Within DFT-r2SCAN, cubic Sr₂AuP [Fm3̄m, #225] is found to have a unit cell volume of 424.8 Å³, a number of formula units Z of 4 and a volume per atom of 26.55 Å³.